Simulation summary

Ni<sub>4</sub>MgSb in C2/m / r2SCAN / minimum optical phonon frequency ω<sub>min</sub> at the Γ point (imaginary modes negative) -38.95 cm^-1